DFT results

Compound  Symmetry  Method  Remark  Result
tetragonal FGaO  P4_12_12, no. 92  hybrid DFT (HSE06)  -  theoretical least direct gap 5.07 eV; theoretical band gap with spin-orbit coupling 5.07 eV
K3Tm2YSe6  C2/m  hybrid DFT (HSE06)  4f levels left out  theoretical least direct gap 3.33 eV
monoclinic SrSn2Br6·5H2O  C2/c, no. 15  r²SCAN+rVV10  -  theoretical least direct gap 3.57 eV; theoretical band gap with spin-orbit coupling 3.47 eV
monoclinic BiCuMgS3  P2_1/m, no. 11  hybrid DFT (HSE06)  -  theoretical least direct gap 1.31 eV; theoretical band gap with spin-orbit coupling 0.61 eV; theoretical least direct gap with spin-orbit coupling 0.61 eV